Simulation summary

We ran DFT-LDA on Cd substituting for Al (next to 2 Co, 2 Ni and 4 Pt) in CoPt3Ni2Al6 [C2/m] (1 in 12) (remark: not the ground state; doubtful: it includes the strain energy of another functional's geometry) and found that its substitution energy E_sub is 1.60 eV. We ran PET-OMAD-S+D3(BJ) (machine-learned potential) on Bi at the Se position (next to 2 Pt and 1 Sn) in tin platinum selenide (SnPtSe4) [C2/m, monoclinic] (1 out of 24) and found that its substitution energy E_sub is 0.66 eV. When Sr substituting for Ba in BaNb4O6 [P4/mmm] (1 in 4) is calculated with hybrid DFT (HSE06) (remark: doubtful: it includes the strain energy of another functional's geometry), the substitution energy E_sub is 0.26 eV. When Ca at the Y position in yttrium copper oxide (YCuO3) [Pnma, orthorhombic] (1 out of 8) is calculated with DFT (PBEsol), the substitution energy E_sub is 3.30 eV. When Cd at the Ta position in barium tantalum oxide (Ba4Ta2O9) [P6_3/m, hexagonal] (1 out of 4) is calculated with BEEF-vdW, the substitution energy E_sub is 11.85 eV. When Cd at the In position in LaZnIn intermetallic [P6_3mc, hexagonal] (1 out of 8) is calculated with DFT (PBEsol), the substitution energy E_sub is 0.70 eV. We ran DFT (PBEsol) on Au at the Mo position in molybdenum phosphide (MoP) [P3m1, trigonal] (1 out of 18) (remark: doubtful) and found that its substitution energy E_sub is 3.58 eV. We ran SCAN on As at the Bi position (site 1 of 3) in Bi3SbSe3Te3 [Cm, monoclinic] (1 out of 12) (remark: doubtful: it includes the strain energy of another functional's geometry) and found that its substitution energy E_sub is 0.55 eV. When Pb at the In position in Ti3Ir4In intermetallic [P4/mmm, tetragonal] (1 out of 4) is calculated with r²SCAN+SOC, the substitution energy E_sub is 1.50 eV. We ran PET-OMat-S (machine-learned potential) on Au at the Zn position (5-fold site) in Ba2MgZn3Ga4 intermetallic [C222, orthorhombic] (1 out of 9) and found that its substitution energy E_sub is -0.70 eV. When vanadium at the W position (site 5 of 5) in W5MoIr5Cu intermetallic [Pm, monoclinic] (1 out of 10) is calculated with DFT (PBEsol), the substitution energy E_sub is -0.36 eV. When Ga at the Ge position (site 1 of 2) in Ag4Ge2HgS7 [Cc, monoclinic] (1 out of 4) is calculated with PET-OMAD-S (machine-learned potential), the substitution energy E_sub is -0.36 eV. When O substituting for N (next to 4 Nb, 1 Ti and 1 Zr) in Zr2TiNbN4 [P4mm] (1 in 16) is calculated with DFT (PBEsol), the substitution energy E_sub is -0.99 eV. When B at the O position in CIn2OY6 [Fm-3m, cubic] (1 out of 4) is calculated with DFT-LDA (remark: doubtful: it includes the strain energy of another functional's geometry), the substitution energy E_sub is 7.40 eV. We ran r²SCAN+rVV10 on Ti at the vanadium position in rutile O2V [P4_2/mnm, tetragonal] (1 out of 8) and found that its substitution energy E_sub is -1.89 eV. When Zr at the vanadium position in vanadium chromium aluminum boride (VCr2AlB4) [Pmmm, orthorhombic] (1 out of 4) is calculated with hybrid DFT (HSE06), the substitution energy E_sub is 1.18 eV. We ran DFT (PBEsol) on Lu at the Ca position in C2CaCdO6 [R-3, rhombohedral] (1 out of 4) and found that its substitution energy E_sub is 1.04 eV. We ran DFT (PBEsol) on Sr substituting for Ta in TaCo2Al [Fm-3m] (1 in 8) and found that its substitution energy E_sub is 3.05 eV. We ran PET-OMat-S+D3(BJ) (machine-learned potential) on Pt at the Li position in Cs2LiO4P [Cmc2_1, orthorhombic] (1 out of 4) and found that its substitution energy E_sub is 6.12 eV. When Ir substituting for Bi in MgBi2O6 [P42/mnm] (1 in 8) is calculated with hybrid DFT (HSE06), the substitution energy E_sub is 0.45 eV.